Simulation summary

Compound	Space group	System	Functional	Remark	Result
Al₄LiCsSb₂Te₄(061) surface	No. 5	-	HSE06, as a correction to r2SCAN+rVV10	a learned potential puts a cut that couldn't be used 0.11 J/m² lower	surface ionisation energy calculated with HSE06 5.11 eV; surface hybrid-functional (HSE06) electron affinity at the most stable facet 3.21 eV
NbBO₄(101) surface	No. 141	-	HSE06, with the vacuum from r2SCAN+rVV10	-	surface ionisation energy calculated with HSE06 8.12 eV; surface hybrid-functional (HSE06) electron affinity at the most stable facet 3.83 eV
chalcopyrite InCuTe₂(110) surface	-	-	HSE06, as a correction to r2SCAN+rVV10	-	surface ionisation energy calculated with HSE06 5.15 eV; surface HSE06 electron affinity 4.13 eV
Rb₂LiGaAs₂ (rubidium lithium gallium arsenide)	No. 72	(010) surface plane	HSE06, as a correction to r2SCAN+rVV10	-	surface ionisation energy calculated with HSE06 1.79 eV; surface hybrid-functional (HSE06) electron affinity at the most stable facet -0.09 eV
Bi₃AsS₆(102̄) surface	No. 11	-	HSE06, as a correction to r2SCAN+rVV10	the crystal distorts in a learned potential	surface ionisation energy calculated with HSE06 5.81 eV; surface hybrid-functional (HSE06) electron affinity at the most stable facet 4.73 eV
SrSnO₂ (strontium tin oxide)	No. 59	(100) surface plane, against: water	HSE06, as a correction to r2SCAN+rVV10	-	surface ionisation energy calculated with HSE06 4.77 eV; surface HSE06 electron affinity 2.99 eV